DFT results

Within r2SCAN+rVV10, cubic Ni<sub>2</sub>Zn<sub>3</sub>Sn (#227) is found to have a modulus of rigidity (G) of 22 GPa and a Young's modulus of 63 GPa.
Y2AsBi (P4/mmm) was studied in DFT-LDA, where its DOS within ~0.2 eV of E<sub>F</sub> equals 0.119 states/eV per atom.
Within r2SCAN meta-GGA, monoclinic LiTaSiO<sub>5</sub> (#15) is found to have an E(VB) − E(VB−1) of 0.15 eV.
triclinic C<sub>16</sub>H<sub>13</sub>F<sub>6</sub>N<sub>5</sub>O (#1) was studied in r2SCAN+rVV10 shifted to the HSE06 gap, where its absorption threshold for vertical transitions at α = 1 μm⁻¹ equals 5.30 eV, its computed offset of the absorption onset above the band gap equals 0.42 eV, its absorption threshold for vertical transitions at α = 10 μm⁻¹ equals 5.44 eV, its α<sub>direct</sub> at λ = 589 nm equals 0.00 per μm and its ideal solar cell efficiency η (thickness L = 0.5 μm, direct absorption) equals 0.0 %.
tetragonal HfGeTe (#129) was studied in r2SCAN+rVV10, where its D(E<sub>F</sub>) with spin-orbit interaction equals 0.12 per eV per atom.
Electrons in Na2AgAs (Cmcm) was studied in r2SCAN with spin–orbit coupling (remark: The undoped crystal's own electrons and holes change the coefficient by 10 μV/K or more up to 10¹⁸ per cm³ at 900 K, and the second set's often at heavier doping and lower temperature too. Those values hang on the gap, and on giving electrons and holes the same relaxation time. r2SCAN usually makes a gap too narrow. HSE06 gives these bands a gap of 1.22 eV), where its thermopower at 900 K for a doping level of 1e+18 cm⁻³ equals -576 uV/K, its thermopower at 900 K for a doping level of 1e+19 cm⁻³ equals -416 uV/K, its thermopower at 900 K for a doping level of 1e+20 cm⁻³ equals -230 uV/K and its thermopower at 900 K for a doping level of 1e+21 cm⁻³ equals -92 uV/K.
A neutral vacant Y site (Va<sub>Y</sub>) in monoclinic LuY<sub>9</sub>Co<sub>8</sub>Al<sub>6</sub> (#6) was studied in r2SCAN meta-GGA, where its net magnetic moment of the vacancy supercell relative to the pristine supercell equals 0.09 μB.
A vacant Fe site (Va<sub>Fe</sub>) in tetragonal Ta<sub>2</sub>FePtSn<sub>2</sub> (#122) was studied in r2SCAN with HSE06 band edges (remark: further charges may be stable), where its (2+/1+) double donor level above the valence band equals 1.05 eV, its (2+/1+) double donor level below the conduction band equals 0.36 eV, its (1+/0) donor level above the valence band equals 1.13 eV, its (1+/0) donor level below the conduction band equals 0.28 eV, its (0/1−) acceptor level above the valence band equals 1.23 eV and its (0/1−) acceptor level below the conduction band equals 0.18 eV.
Within r2SCAN+rVV10, monoclinic Cs<sub>6</sub>HBr<sub>5</sub> (#12) is found to have a computed direct band gap of 3.60 eV.
Within r2SCAN meta-GGA, NdNi2Al3 (P6/mmm, hexagonal) is found to have a ρ × λ (worst axis) of 12.3 ×10⁻¹⁶ Ω m².
Within r2SCAN meta-GGA, trigonal dichromium triselenide (#163) is found to have a Cr–Se nearest-neighbor distance of 2.52 Å.
Within r2SCAN+rVV10 with HSE06 band edges, Pnma Pd<sub>3</sub>B(001) on a F-43m BeTe(110) substrate (remark: this method failed a lab check: a barrier's change between two metals on one substrate) is found to have a Schottky barrier height for electrons of 1.64 eV and a Schottky barrier height for holes of 0.740 eV.
Within r2SCAN meta-GGA, ScCr6Ge6 (Amm2) is found to have a mean Sc Bader volume of 11.5 Å³, a mean Cr Bader volume of 11.9 Å³ and a mean Ge Bader volume of 19.2 Å³.
a P4<sub>2</sub>/mnm MnO<sub>2</sub>(110)/F-43m AlAs(110) stack was studied in r2SCAN+rVV10, where its work of separation (WoS) equals 1.97 J/m^2, its closest atomic contact across the interface equals 1.77 Å and its interface dipole potential equals 2.26 eV.
Within r2SCAN+rVV10 with HSE06 band edges, P6<sub>3</sub>/mmc C(0001) on a F-43m GaP(110) substrate (remark: this method failed a lab check: a barrier's change between two metals on one substrate) is found to have a Schottky barrier height for electrons of 1.03 eV and a Schottky barrier height for holes of 1.18 eV.
monoclinic PuO<sub>2</sub>(IO<sub>3</sub>)<sub>2</sub> (#14) was studied in r2SCAN+rVV10, where its hole mass 7° off the a-axis equals 6.1 m0, its hole effective mass along the b axis equals 6.1 m0 and its hole effective mass at 7° from the normal to the ab plane equals 36 m0.
tetragonal CrPt<sub>5</sub>Sb (#123) was studied in r2SCAN meta-GGA, where its ρ × λ (worst axis) equals 16.9 ×10⁻¹⁶ Ω m² and its current spin polarization equals 36 %.
tetragonal ordered Mg<sub>0.2</sub>Cd<sub>0.8</sub>Se (#82) was studied in r2SCAN+rVV10, where its modulus of rigidity (G) equals 14.9 GPa, its Young's modulus equals 40.9 GPa, its Poisson's ratio equals 0.37, its density equals 5.17 g/cm3, its B equals 53.2 GPa and its universal anisotropy index A^U equals 1.3.
Co2TaAl (Fm-3m) was studied in r2SCAN meta-GGA, where its modulus of rigidity (G) equals 121 GPa and its Young's modulus equals 305 GPa.
Within r2SCAN meta-GGA, monoclinic CsRbCN<sub>2</sub> (#8) is found to have a Cs 5p PDOS per atom integrated over occupied states of 5.9, a centroid of the occupied Cs 5p PDOS (E<sub>VBM</sub> = 0) of -8.37 eV, a Rb 4p PDOS per atom integrated over occupied states of 6.0, a centroid of the occupied Rb 4p PDOS (E<sub>VBM</sub> = 0) of -11.25 eV, a C 2p PDOS per atom integrated over occupied states of 2.0 and a centroid of the occupied C 2p PDOS (E<sub>VBM</sub> = 0) of -4.30 eV.
NbRuGe (P-6m2) was studied in r2SCAN meta-GGA, where its compression modulus equals 223 GPa.
a P6<sub>3</sub>/mmc VP(10-10)/P-4m2 AlGaAs<sub>2</sub>(100) [zincblende (110)] stack was studied in r2SCAN+rVV10, where its closest atomic contact across the interface equals 2.28 Å and its interface dipole potential equals 0.297 eV.
Within r2SCAN+U, ScCr3O9 (Cc) is found to have an average Bader charge of Sc of 2.18 e, an average Bader charge of Cr of 2.16 e and an average Bader charge of O of -0.96 e.
Within r2SCAN meta-GGA, hexagonal Ca<sub>3</sub>RhIn<sub>3</sub>Ge<sub>2</sub> (#189) is found to have a Ca 3d projected DOS at the Fermi level (states/eV per Ca atom) of 0.47, a Rh 4d projected DOS at the Fermi level (states/eV per Rh atom) of 0.64, an In 5s projected DOS at the Fermi level (states/eV per In atom) of 0.086, an In 5p projected DOS at the Fermi level (states/eV per In atom) of 0.62, a Ge 4s projected DOS at the Fermi level (states/eV per Ge atom) of 0.019 and a Ge 4p projected DOS at the Fermi level (states/eV per Ge atom) of 0.54.
orthorhombic LiEuPSe<sub>4</sub> (#40) was studied in r2SCAN+rVV10, where its P–Se nearest-neighbor distance equals 2.21 Å, its Li–Se nearest-neighbor distance equals 2.52 Å and its Eu–Se nearest-neighbor distance equals 3.00 Å.
Within HSE06 hybrid DFT, triclinic KAg<sub>2</sub>HfF<sub>8</sub> (#2) is found to have a computed direct band gap of 1.24 eV and a computed SOC-corrected band gap of 1.23 eV.
a GaSb/In<sub>0.875</sub>Al<sub>0.125</sub>As<sub>0.5</sub>Sb<sub>0.5</sub> heterostructure, strained to GaSb (001) was studied in HSE06 with spin–orbit coupling, where its conduction band step from the first layer to the second layer equals -0.464 eV, its valence band step from the second layer to the first layer equals 0.187 eV, its computed band gap of the first layer equals 0.589 eV and its computed band gap of the second layer equals 0.312 eV.
Within r2SCAN with spin–orbit coupling, V2FeGe (P21/m) is found to have a μ₀M_spin of 0.49 T.
triclinic CaNbO<sub>4</sub> (#2) was studied in r2SCAN meta-GGA, where its cell volume per atom equals 14.1 Å³/atom.
A Si self-interstitial (Si<sub>i</sub>) in X2 phase yttrium monosilicate (in the growth that favours it most) was studied in r2SCAN with HSE06 band edges, where its formation energy E<sub>f</sub> of the defect with charge -2 for a Fermi level at the top of the valence band equals 14.93 eV.
Within r2SCAN+rVV10, triclinic C<sub>10</sub>H<sub>24</sub>Br<sub>3</sub>HgN (#2) is found to have an average Bader charge of N of -1.00 e, an average Bader charge of H of 0.04 e, an average Bader charge of Hg of 0.69 e, an average Bader charge of C of 0.09 e and an average Bader charge of Br of -0.49 e.
a Fm-3m Pd(111)/F-43m AgI(111)A stack, coincidence cell 3 was studied in r2SCAN+rVV10, where its closest atomic contact across the interface equals 2.75 Å and its interface dipole potential equals 0.439 eV.